Calculations on zinc tin trioxide (ZnSnO3) in Amm2 with MACE-MPA-0 (machine-learned potential) yield a unit-cell volume (Z = 2) of 173.3 Å³.
Calculations on NbTe5 in Cmcm with r²SCAN+D4 yield a cell volume V (24 atoms) of 785.5 Å³.